Task: estimate the r²SCAN result for Cu1 O6 Rh2 in Pmn2₁, orthorhombic.
Answer: density of states effective mass for electrons 6.7 m₀, NC (300 K) 4.4e+20 per cm³, E(next same-spin CB) − E(lowest CB) 0.00 eV, mh* 4.5 m₀, mdh* 8.4 m₀ and effective density of states in the valence band at room temperature 6.1e+20 per cm³

Task: estimate the r²SCAN+U result for CaTiTa(PO4)3 in R3c.
Answer: density of states effective mass for electrons 15 m₀, NC (300 K) 1.5e+21 per cm³, E(next same-spin CB) − E(lowest CB) 0.00 eV, mh* 16 m₀, mdh* 10 m₀ and effective density of states in the valence band at room temperature 8.3e+20 per cm³

Task: estimate the r²SCAN result for anorthite (CAS2) in P1̄, triclinic.
Answer: density of states effective mass for electrons 0.48 m₀, NC (300 K) 8.2e+18 per cm³, E_CB2 − E_CB1 1.56 eV, mh* 11 m₀, mdh* 12 m₀ and effective density of states in the valence band at room temperature 9.8e+20 per cm³

Q: What does r²SCAN+U give for Mn2 Na3 O6 Sb1 in C2/m, monoclinic?
A: The density of states effective mass for electrons is 0.39 m₀, the NC (300 K) is 6.1e+18 per cm³, the E(next same-spin CB) − E(lowest CB) is 2.87 eV, the mh* is 7.5 m₀, the mdh* is 12 m₀ and the effective density of states in the valence band at room temperature is 1.1e+21 per cm³.